Formula; Space group; System; Method; Remark; Result
Al6PAs5; P-4m2, no. 115; -; GGA-PBEsol; -; "single-crystal elastic constant C13 56.26 GPa; single-crystal elastic constant C33 110.7 GPa; single-crystal elastic constant C44 52.54 GPa; Poisson's ratio νH in the Hill approximation 0.270; Vickers hardness predicted by an empirical model 6.119 GPa; polycrystalline longitudinal sound velocity 6.060 km s⁻¹"
Al2SSe2; Imm2, no. 44; -; PET-OMAD-S+D3(BJ) (machine-learned potential); -; "minimum optical phonon frequency ω_min at the Γ point (imaginary modes negative) 78.37 cm⁻¹; Tr(κL)/3 at 300 K 7.953 W/m·K; lattice thermal conductivity (κxx + κyy + κzz)/3 at 300 K with one isotope per element 8.229 W/m·K"
La5Cu5O13; P4/m; -; r²SCAN; -; "average Bader volume per La atom 17.4 Å^3; average Bader volume per Cu atom 9.0 Å^3; average Bader volume per O atom 11.4 Å^3"
A-lanthanum sesquioxide; -; (F_O + Ge_La) complex; r²SCAN; -; (0/+2) transition level above the valence band 2.59 eV
Fe2GeO5 (001); Cmcm, no. 63; 9.4 Å film; HSE; doubtful; surface EA 5.98 eV
Mg2PtAl3; P63/mmc; -; r²SCAN; -; "Pt 5d electron count per atom (filled states) 9.1; mean energy of the filled platinum 5d states measured from the Fermi level -4.30 eV; Al 3p electron count per atom (filled states) 2.8; mean energy of the filled aluminum 3p states measured from the Fermi level -3.83 eV"
Mo2W4LaN9; Amm2, no. 38; -; r²SCAN; -; "G 105 GPa; tensile modulus 273 GPa"
VInCa2O6; P2_1/c, no. 14; at 300 K; r²SCAN; -; "force from third-order IFCs as % of that from second-order IFCs at classical thermal displacements 16; four-phonon scattering as a percentage of all scattering of heat-carrying phonons 10; coherences' conductivity κC as a percentage of total lattice thermal conductivity 25"
LaBi5O9; Cm; electrons; r2SCAN with spin–orbit coupling; -; "maximum power factor per unit relaxation time (PF/τ) at 300 K 6.7 ×10¹⁰ W/(m K² s); maximum power factor per unit relaxation time (PF/τ) at 600 K 14 ×10¹⁰ W/(m K² s); maximum power factor per unit relaxation time (PF/τ) at 900 K 23 ×10¹⁰ W/(m K² s)"
Bi2AuRhBa; P2_1/m, no. 11; -; r2SCAN+rVV10; -; "Ba-5d N(EF) per eV per Ba atom 0.28; Rh-4d N(EF) per eV per Rh atom 0.63; Au-5d N(EF) per eV per Au atom 0.081; Bi-6s N(EF) per eV per Bi atom 0.043; Bi-6p N(EF) per eV per Bi atom 0.42"
In2Cu; Fm-3m, no. 225; -; RPA@r2SCAN; -; formation energy from the elements -0.04 eV atom⁻¹
Zn4CuNiLa2; Amm2, no. 38; -; r²SCAN; -; "intraband plasma frequency 3.29 eV; Fermi-surface rms average of vF 4.62 ×10⁵ m/s; ρλ 22.2 ×10⁻¹⁶ Ω m²; smallest intraband plasma frequency 2.52 eV; maximum plasma energy ħω_p 3.76 eV; product of bulk resistivity and mean free path (ρ0λ) along the optimal axis 17.8 ×10⁻¹⁶ Ω m²"
Rb2AuBi; Cmcm; on the lattice of Rb2AgBi; PET-OMat-S (machine-learned potential); without LO-TO splitting; highest optical phonon frequency at Γ 135 cm⁻¹
Al2Au2Pr; P4/nmm, no. 129; -; r²SCAN; -; "optical reflectivity R at 450 nm 42 %; optical reflectivity R at 550 nm 46 %; optical reflectivity R at 633 nm 55 %; optical reflectivity R at 650 nm 57 %"
YZnPO; R-3m; S on P's site; r2SCAN with HSE06 band edges; further charges may be stable; "(-1/+1) transition level above the valence band 1.79 eV; (-1/+1) transition level below the conduction band 0.25 eV"
Sn2Ni4LaCa; P-6m2, no. 187; -; r²SCAN; -; "unscreened free-electron (Drude) plasma energy 4.83 eV; minimum unscreened ħω_p over polarizations 2.71 eV; lowest plasmon excitation energy 12.41 eV; plasmonic figure of merit −ε′/ε″ at 633 nm 0.04; solar-weighted absorptance of an optically thick sample 43 %; visible transmittance T_vis at a film thickness of 10 nm 35 %"